Calculated properties

With DFT (r2SCAN), we obtain for CaRuIrGe2 [I-4m2] a Ge-site V_zz of 6.37 ×10²¹ V/m², a η_Q(Ge) of 0.36, a Ge quadrupolar coupling constant C_Q (absolute value) of 30.2 MHz and a position of the highest-frequency peak in the germanium NQR spectrum of 4.98 MHz.
Calculations on SrLaSiO3N [Pnma] with DFT (r2SCAN) yield an average volume per atom of 14 Å3/atom.
With AK13, we obtain for Al4 Ge3 P4 Si1 [Cm, no. 8] an average electronic part of the relative permittivity of 8.303 and an orientationally averaged refractive index in the long-wavelength limit of 2.881.
Calculations on Ag3VTe4 [P-43m] (+1% biaxial strain in the (110) plane) with DFT (r2SCAN) yield a minimum optical phonon frequency ω_min at the Γ point (imaginary modes negative) of 34.15 1/cm.
With DFT (r2SCAN), we obtain for Ni12AlAs3 [P4/mmm] an E_f of -0.2 eV per atom.
With DFT (r2SCAN), we obtain for Cu2 K2 S4 U1 [C2/m, no. 12] a mean net atomic charge of K from Bader analysis of 0.82 e, a mean net atomic charge of Cu from Bader analysis of 0.46 e, a mean net atomic charge of U from Bader analysis of 2.04 e and a mean net atomic charge of S from Bader analysis of -1.15 e.
Calculations on Nb4V3Mo4 [C2/m] with DFT (r2SCAN) yield an unscreened plasma energy of the conduction electrons of 5.84 eV, a lowest principal unscreened plasma frequency of 5.37 eV, a ħω of the lowest plasmon of 10.91 eV, a plasmonic quality factor −ε_1/ε_2 at 633 nm of 0.12, a total solar absorptance of an opaque surface of 32 % and a visible light transmission (VLT) through a 10 nm film of 15 %.
With DFT (r2SCAN), we obtain for As1 Rh2 Sn1 [Pmn2_1, no. 31] an E_f of -0.5 eV per atom.
With DFT (r2SCAN), we obtain for YIrB4 [Cmmm] a volume-specific absorption cross-section σ_abs/V of a small sphere in H₂O (400–700 nm) of 9.6 μm²/μm³ and a volume-specific absorption cross-section σ_abs/V of a small sphere in H₂O (700–1350 nm) of 8.6 μm²/μm³.
Calculations on Ba7 Bi3 O2 [I4/mmm, no. 139] with r²SCAN+rVV10 yield a mean net atomic charge of Ba from Bader analysis of 1.24 e, a mean net atomic charge of Bi from Bader analysis of -1.89 e and a mean net atomic charge of O from Bader analysis of -1.49 e.
Calculations on Al1 In3 Sb4 [I-42m, no. 121] with r²SCAN+rVV10 yield a Sb quadrupolar coupling constant C_Q (absolute value) of 55.2 MHz and a position of the highest-frequency peak in the antimony NQR spectrum of 16.2 MHz.
With MACE-MPA-0 (machine-learned potential), we obtain for Hf1 N1 Sc1 Sn1 [P6_3mc, no. 186] an E_f of -1.2 eV per atom.
Calculations on Cd1 Hg6 Te7 [R3m, no. 160] (at the lattice parameters of MgHg6Te7) with HISS yield a calculated E_gap of 0.4 eV.
Calculations on Hf1 P1 Ta1 [Pnma, no. 62] with DFT (r2SCAN) yield a C11 of 331 GPa, a C12 of 167 GPa, a C13 of 88.5 GPa, a C22 of 302 GPa, a C23 of 136 GPa and a C33 of 350 GPa.
With DFT (r2SCAN), we obtain for Au3 Mg1 Sr2 Zn4 [P-4m2, no. 115] an intensity reflection coefficient at 450 nm of 66 %, an intensity reflection coefficient at 550 nm of 73 %, an intensity reflection coefficient at 633 nm of 74 % and an intensity reflection coefficient at 650 nm of 73 %.
Calculations on Am1 Ge1 K1 S4 [P2_1, no. 4] with r²SCAN+rVV10 yield a magnetic moment per atom of 0.9 Bohr magnetons per atom.